DFT results

compound & symmetry & observed & theory & result \\
\hline
K$_3$Y$_2$InS$_6$ & C2/m & - & r2SCAN+rVV10 shifted to the HSE06 gap & refractive index n for 589 nm light polarised normal to (001) 2.21; index of refraction along a at a wavelength of 589 nm 2.37; refractive index along the b axis at 589 nm 2.37 \\
HfO2 & Pbca & HfO2 (phase not stated): refractive index 1.95 (infrared), refractive index 2.08 (at 480 nm) & r2SCAN shifted to the HSE06 gap & index of refraction along a at a wavelength of 589 nm 2.10; refractive index along the b axis at 589 nm 2.06; refractive index along the c axis at 589 nm 2.13 \\
Mg14NiVO16 & P4/mmm & - & r2SCAN+U shifted to the HSE06 gap & ordinary refractive index at 589 nm 1.75; refractive index along the c axis at 589 nm 1.77 \\
Rb$_4$Dy$_3$NpS$_8$ & R-3m & - & r2SCAN+rVV10 shifted to the HSE06 gap & ordinary refractive index at 589 nm 2.53; refractive index along the c axis at 589 nm 2.15 \\
iodine monochloride & P2$_1$/c & - & r2SCAN+rVV10 shifted to the HSE06 gap & refractive index at 21° from [001] at a wavelength of 589 nm 1.81; refractive index along the b axis at 589 nm 2.74; refractive index at 589 nm in a direction 20° from the a axis 3.23 \\
AuPaBr$_6$ & P-1 & - & r2SCAN+rVV10 shifted to the HSE06 gap & refractive index n at 40° from [010] (λ = 589 nm) 2.14; refractive index at 29° from [001] at a wavelength of 589 nm 2.14; refractive index at 589 nm in a direction 25° from the a axis 2.32 \\
C$_{15}$H$_{13}$KN$_2$OS$_2$ & P-1 & - & r2SCAN+rVV10 shifted to the HSE06 gap & n(589 nm) for E ⊥ bc 1.67; refractive index at 18° from [001] at a wavelength of 589 nm 1.94; refractive index n at 7° from [010] (λ = 589 nm) 2.21 \\
Ba$_2$MgSb$_2$ & Cmc2$_1$ & - & r2SCAN+rVV10 shifted to the HSE06 gap & index of refraction along a at a wavelength of 589 nm 4.00; refractive index along the b axis at 589 nm 3.78; refractive index along the c axis at 589 nm 3.94 \\
Na$_2$N$_2$O$_3$·H$_2$O & Pbcm & - & r2SCAN shifted to the HSE06 gap & index of refraction along a at a wavelength of 589 nm 1.91; refractive index along the b axis at 589 nm 1.61; refractive index along the c axis at 589 nm 1.44 \\
Sn3(P2O7)2 & P-1 & - & r2SCAN+rVV10 shifted to the HSE06 gap & refractive index n at 19° from [010] (λ = 589 nm) 1.68; refractive index at 12° from [001] at a wavelength of 589 nm 1.73; refractive index at 589 nm in a direction 9° from the a axis 1.74 \\
NaY$_3$SiS$_7$ & P6$_3$ & - & r2SCAN shifted to the HSE06 gap & ordinary refractive index at 589 nm 2.58; refractive index along the c axis at 589 nm 2.61 \\
Ag$_2$MnSnS$_4$ & I-4 & - & r2SCAN shifted to the HSE06 gap & ordinary refractive index at 589 nm 2.84; refractive index along the c axis at 589 nm 2.79 \\
Cu3VSe2S2 & Cmm2 & - & r2SCAN shifted to the HSE06 gap & index of refraction along a at a wavelength of 589 nm 3.34; refractive index along the b axis at 589 nm 3.24; refractive index along the c axis at 589 nm 3.26 \\
K$_3$ScTe$_3$ & C2/m & - & r2SCAN+rVV10 shifted to the HSE06 gap & refractive index at 32° from [001] at a wavelength of 589 nm 2.12; refractive index along the b axis at 589 nm 2.25; refractive index at 589 nm in a direction 42° from the a axis 2.27 \\
C6H4N2S2 & P21/c & - & r2SCAN+rVV10 shifted to the HSE06 gap & refractive index along the b axis at 589 nm 1.71; refractive index at 56° from [001] at a wavelength of 589 nm 2.08; refractive index at 589 nm in a direction 19° from the a axis 2.34 \\
CaCuPdF$_6$ & P4$_2$nm & - & r2SCAN shifted to the HSE06 gap & ordinary refractive index at 589 nm 1.64; refractive index along the c axis at 589 nm 1.66 \\
TlSmGeS$_4$ & P2$_1$/m & - & r2SCAN+rVV10 shifted to the HSE06 gap & refractive index along the b axis at 589 nm 2.56; refractive index at 589 nm in a direction 37° from the a axis 2.57; refractive index at 19° from [001] at a wavelength of 589 nm 2.66 \\
C$_{16}$H$_{12}$N$_2$O$_4$S & P-1 & - & r2SCAN+rVV10 shifted to the HSE06 gap & refractive index at 589 nm in a direction 52° from the a axis 1.54; refractive index at 589 nm in a direction 40° from the a axis 2.07; refractive index at 26° from [001] at a wavelength of 589 nm 2.27 \\
CsMnCrF6 & P312 & - & r2SCAN+U shifted to the HSE06 gap & ordinary refractive index at 589 nm 1.47; refractive index along the c axis at 589 nm 1.45 \\
MgTiSiO$_5$ & Cc & - & r2SCAN shifted to the HSE06 gap & refractive index along the b axis at 589 nm 1.90; 589 nm index of refraction with vibration direction approximately normal to (100) 1.90; refractive index at 4° from [001] at a wavelength of 589 nm 2.03 \\
NaSc2PaS6 & R3 & - & r2SCAN shifted to the HSE06 gap & ordinary refractive index at 589 nm 2.73; refractive index along the c axis at 589 nm 2.71 \\
Fr$_3$RbTe$_2$ & P-4m2 & - & r2SCAN+rVV10 shifted to the HSE06 gap & ordinary refractive index at 589 nm 2.10; refractive index along the c axis at 589 nm 2.11 \\
K$_3$NbO(HF$_2$)F$_5$ & C2/c & - & r2SCAN shifted to the HSE06 gap & refractive index at 4° from [001] at a wavelength of 589 nm 1.44; 589 nm index of refraction with vibration direction approximately normal to (100) 1.46; refractive index along the b axis at 589 nm 1.55 \\
KSmP4O12 & C2/c & - & r2SCAN shifted to the HSE06 gap & refractive index along the b axis at 589 nm 1.60; refractive index at 589 nm in a direction 8° from the a axis 1.61; refractive index at 589 nm for light polarized nearly perpendicular to the ab plane 1.63 \\
CuC$_2$O$_2$N$_2$H$_{10}$Cl$_2$ & P-1 & - & r2SCAN+rVV10 shifted to the HSE06 gap & refractive index at 589 nm in a direction 44° from the a axis 1.65; refractive index at 28° from [001] at a wavelength of 589 nm 1.72; refractive index at 589 nm in a direction 46° from the a axis 1.82 \\
CaGe$_2$Br$_6$ & C2/m & - & r2SCAN+rVV10 shifted to the HSE06 gap & refractive index at 589 nm in a direction 30° from the a axis 2.27; refractive index at 42° from [001] at a wavelength of 589 nm 2.36; refractive index along the b axis at 589 nm 2.38 \\
CICl$_2$F$_3$ & Cmce & - & r2SCAN+rVV10 shifted to the HSE06 gap & index of refraction along a at a wavelength of 589 nm 1.59; refractive index along the b axis at 589 nm 2.39; refractive index along the c axis at 589 nm 1.91 \\
Rb$_2$NaTiOF$_5$ & I4mm & - & r2SCAN shifted to the HSE06 gap & ordinary refractive index at 589 nm 1.52; refractive index along the c axis at 589 nm 1.65 \\
Bi2Au2K3Rb & Pm & - & r2SCAN+rVV10 shifted to the HSE06 gap & refractive index at 36° from [001] at a wavelength of 589 nm 3.18; refractive index along the b axis at 589 nm 4.68; refractive index at 589 nm in a direction 53° from the a axis 5.38 \\
InCr$_5$Se$_8$ & Cm & - & r2SCAN shifted to the HSE06 gap & refractive index at 17° from [001] at a wavelength of 589 nm 3.09; refractive index along the b axis at 589 nm 3.51; refractive index at 589 nm in a direction 32° from the a axis 3.99 \\
C$_{13}$H$_5$Cl$_4$N$_2$S & P-1 & - & r2SCAN+rVV10 shifted to the HSE06 gap & index of refraction along a at a wavelength of 589 nm 1.64; n (λ = 589 nm, E ⊥ ac) 2.31; refractive index at 6° from [001] at a wavelength of 589 nm 2.56 \\
LiGaSeS & Cc & - & r2SCAN shifted to the HSE06 gap & refractive index at 23° from [001] at a wavelength of 589 nm 2.32; refractive index along the b axis at 589 nm 2.34; refractive index at 589 nm in a direction 60° from the a axis 2.37 \\